K2MgZnSTe2 (space group Cm), on the lattice of K2ZnCdSTe2 / GGA-PBEsol / lowest zone-centre optic mode frequency (negative when imaginary) 58.84 cm^-1 / relative permittivity ε_r (electronic contribution, averaged over directions) 5.158 / isotropically averaged refractive index n(λ → ∞) 2.271
ordered HgS₀.₆Se₀.₄ (space group R3m, rhombohedral) / Stillinger-Weber (force field) / lowest zone-centre optic mode frequency (negative when imaginary) 28.76 cm^-1
Sc2ZrN3 (space group Immm) / HSE12s / lowest zone-centre optic mode frequency (negative when imaginary) 221.9 cm^-1
RhLiS₂ (space group P3̄m1, trigonal) / GGA-PBEsol / lowest zone-centre optic mode frequency (negative when imaginary) 194.5 cm^-1
SnLi₂Br₆ (space group R3̄, rhombohedral), at 4 GPa / SevenNet-0+D3(BJ) (machine-learned potential) / lowest zone-centre optic mode frequency (negative when imaginary) 80.23 cm^-1
zirconium dialuminide (ZrAl₂) (space group P6/mmm, hexagonal) / AM05 / lowest zone-centre optic mode frequency (negative when imaginary) 142.4 cm^-1
Ni₃Ti₅ (space group P4/mmm, tetragonal) / EAM (force field) / lowest zone-centre optic mode frequency (negative when imaginary) 89.85 cm^-1
delafossite PdRhO₂, -2% uniaxial strain along [11-20] / r²SCAN / lowest zone-centre optic mode frequency (negative when imaginary) 142.2 cm^-1
Pt₂Te (space group P6₃/mmc, hexagonal), +4.5% uniaxial strain along [1-100], other dimensions held / GGA-PBEsol / lowest zone-centre optic mode frequency (negative when imaginary) 45.77 cm^-1
ZnSiN2 (space group I-42d) / PET-OMAD-S (machine-learned potential) / lowest zone-centre optic mode frequency (negative when imaginary) 167.6 cm^-1 / κ_l,avg (300 K) 46.23 W/(m K) / lattice thermal conductivity κ_⊥ (normal to c) at 300 K 45.94 W/(m K) / c-axis component of the lattice thermal conductivity tensor at 300 K 46.83 W/(m K) / average lattice thermal conductivity of the isotopically pure crystal at 300 K 48.67 W/(m K)
SnCuRhMg (space group F4̄3m, cubic) / HSE03 / lowest zone-centre optic mode frequency (negative when imaginary) 101.6 cm^-1
Ba2CuO2F2 (space group I4/mmm), +1.8% shear strain between [110] and [001] / HSE06 / lowest zone-centre optic mode frequency (negative when imaginary) 81.57 cm^-1
ordered Al₀.₅Ga₀.₅N (space group R3m, rhombohedral) / PET-MAD-S 1.6 (machine-learned potential) / lowest zone-centre optic mode frequency (negative when imaginary) 118.2 cm^-1
Mo₃Co (space group Immm, orthorhombic), +0.5% uniaxial strain along [001] / GGA-PBEsol / lowest zone-centre optic mode frequency (negative when imaginary) 124.9 cm^-1
Pt₂CsFr₃H₄ (space group Amm2, orthorhombic), +3% biaxial strain in the (100) plane / HSE06 / lowest zone-centre optic mode frequency (negative when imaginary) 12.44 cm^-1
GaIn₂N₃ (space group P3̄m1, trigonal), at 5 GPa / GGA-PBEsol / lowest zone-centre optic mode frequency (negative when imaginary) 113.2 cm^-1 / κ_l,avg (300 K) 5.964 W/(m K) / lattice thermal conductivity κ_⊥ (normal to c) at 300 K 5.672 W/(m K) / c-axis component of the lattice thermal conductivity tensor at 300 K 6.548 W/(m K) / average lattice thermal conductivity of the isotopically pure crystal at 300 K 5.974 W/(m K)
C₉H₈BrNS (space group P1̄, triclinic) / rVV10 / lowest zone-centre optic mode frequency (negative when imaginary) 26.11 cm^-1
GdTaO4 (space group P2/c), +2% biaxial strain in the (001) plane / r²SCAN / lowest zone-centre optic mode frequency (negative when imaginary) 95.67 cm^-1
GaPdRuHf (space group I4̄m2, tetragonal) / PET-OMat-S (machine-learned potential) / lowest zone-centre optic mode frequency (negative when imaginary) 123.3 cm^-1
ordered ZnSn₀.₅Ge₀.₅Bi₂ (space group I4̄, tetragonal) / r²SCAN / lowest zone-centre optic mode frequency (negative when imaginary) 31.21 cm^-1
Ta2WO8 (space group Cm), +2.25% biaxial strain in the (001) plane, other dimensions held / GGA-PBEsol / lowest zone-centre optic mode frequency (negative when imaginary) -278.3 cm^-1
PbBeSSe (space group R3m, rhombohedral) / PET-OMAD-S (machine-learned potential) / lowest zone-centre optic mode frequency (negative when imaginary) 19.92 cm^-1
Rh₅Ru (space group Cmmm, orthorhombic) / MACE-MPA-0 (machine-learned potential) / lowest zone-centre optic mode frequency (negative when imaginary) 143.2 cm^-1
BaPt3Ga2 (space group P6/mmm) / GGA-PBEsol / lowest zone-centre optic mode frequency (negative when imaginary) 48.25 cm^-1 / phonon-limited in-plane resistivity ρ_ab at 300 K 36.98 μΩ-cm / 300 K lattice-scattering resistivity along c 5.569 μΩ-cm / λ_e-ph 0.327 / 300 K electron mean free path 11.84 nm
Hg5Se4Te (space group R3m) / r²SCAN / lowest zone-centre optic mode frequency (negative when imaginary) 15.01 cm^-1
Ti₂ZrSe₆ (space group P3̄m1, trigonal), -3.6% uniaxial strain along [1-100], other dimensions held / rVV10 / lowest zone-centre optic mode frequency (negative when imaginary) 25.11 cm^-1
Al₆N₂P₂SbAs (space group P1, triclinic) / r²SCAN / lowest zone-centre optic mode frequency (negative when imaginary) 91.72 cm^-1
Al₂GaB₂As₅ (space group R3m, rhombohedral), on the lattice of InAl2B2As5 / MACE-MPA-0 (machine-learned potential) / lowest zone-centre optic mode frequency (negative when imaginary) 48.71 cm^-1
Ta2CrMn2Fe (space group C2/m) / r²SCAN (remark: doubtful) / lowest zone-centre optic mode frequency (negative when imaginary) 140.2 cm^-1
Co₄WTa₅ (space group P4/mmm, tetragonal) / MACE-MPA-0 (machine-learned potential) / lowest zone-centre optic mode frequency (negative when imaginary) 34.32 cm^-1
LuSeCl (space group Pmmn, orthorhombic) / PET-OMat-S+D3(BJ) (machine-learned potential) / lowest zone-centre optic mode frequency (negative when imaginary) 51.98 cm^-1
Al₃P₂As (space group P6₃mc, hexagonal) / GGA-PBEsol / lowest zone-centre optic mode frequency (negative when imaginary) 48.05 cm^-1 / relative permittivity ε_r (electronic contribution, averaged over directions) 8.751 / κ_l,avg (300 K) 41.01 W/(m K) / lattice thermal conductivity κ_⊥ (normal to c) at 300 K 48.03 W/(m K) / c-axis component of the lattice thermal conductivity tensor at 300 K 26.98 W/(m K) / average lattice thermal conductivity of the isotopically pure crystal at 300 K 41.01 W/(m K)